CaFe3(CO3)4 (space group R3) by r2SCAN+U => crystallographic density Dx 3.50 g cm⁻³
CsCm2Ti2NbO10 (space group Cm) by r2SCAN meta-GGA => density of states effective mass for electrons 1.1 m_0, CB effective density of states at 300 K 3e+19 cm^-3, CB1–CB2 separation within the CBM spin channel 0.62 eV, effective mass of holes 4.0 m_0, hole density-of-states effective mass 6.2 m_0, effective DOS Nv (T = 300 K) 3.9e+20 cm^-3
Ga4AlAs5 (space group I-4) by DFT (PBEsol) => heat of formation -0.3 eV per atom
CaLa2Ni6 (space group P6/mmm) by r2SCAN meta-GGA => single-crystal elastic constant C11 155 GPa, single-crystal elastic constant C12 86.6 GPa, single-crystal elastic constant C13 57.0 GPa, single-crystal elastic constant C33 113 GPa, single-crystal elastic constant C44 28.7 GPa